At the MACE-MPA-0 (machine-learned potential) level, Ga3AlAs4 (Amm2) shows a unit cell volume of 377.4 Å³ and a number of formula units Z of 2. At the PBEsol level, InGaAl2SbAs3 (Cm) shows a unit-cell volume of 328.5 Å³ and a number of formula units Z of 2. According to PBEsol, Hg5Cu3 (P4/mmm) has a cell volume V (8 atoms) of 139.2 Å³. According to r2SCAN, Ca2P2Se6 (P21/c) has a cell volume V (20 atoms) of 506.6 Å³. According to PBEsol, Mg4ZnSe5 (R3m) has a cell volume (hexagonal axes) of 761.0 Å³, a number of atoms in the cell of 30 and a volume per atom of 25.37 Å³. At the PET-OMAD-S (machine-learned potential) level, Tl2InGaSe4 (I-42m) shows a unit cell volume of 420.4 Å³ and a number of atoms in the cell of 16. At the rev-vdW-DF2 level, ICl (P21/c) shows a volume of the conventional unit cell of 534.9 Å³, a number of atoms in the cell of 16 and a volume per atom of 33.43 Å³. According to PBE, matlockite-type CaBrF has a unit cell volume of 138.2 Å³, a number of atoms in the cell of 6 and a volume per atom of 23.03 Å³. At the r2SCAN level, SrYMgFeO6 (Pc) shows a unit-cell volume of 222.2 Å³ and a number of formula units Z of 2. At the PET-MAD-S 1.6 (machine-learned potential) level, InAlP2 (P-4m2) shows a unit cell volume (4 atoms) of 91.86 Å³. At the r2SCAN+rVV10 level, YHfRh (P4/nmm) shows a conventional cell volume of 136.3 Å³ and a number of formula units Z of 2. According to r2SCAN, Hf4SeS (P-6m2) has a unit cell volume of 120.7 Å³, a number of formula units Z of 1 and a volume per atom of 20.12 Å³.